With r2SCAN+rVV10, we obtain for AuBaNdSSe2 (Cmcm) an a-axis hole effective mass of 0.28 m0, an effective mass of holes in the b direction of 0.84 m0 and a hole eff. mass (c direction) of 1.3 m0.
Calculations on C9H11NO4S (P2_1) with r2SCAN+rVV10 yield an effective mass of holes in the b direction of 3.0 m0 and a hole effective mass along a direction 4° from [101] of 26 m0.
With r2SCAN+U, we obtain for BaMoF7 (P21/m) an effective mass of holes in the b direction of 20 m0.
Calculations on La2TiVS6 (lanthanum titanium vanadium sulfide) (P2_1/c) with DFT-r2SCAN yield a hole effective mass at 11° from the normal to the ab plane of 2.1 m0 and a hole mass m_h (⊥ to that direction) of 4.9 m0.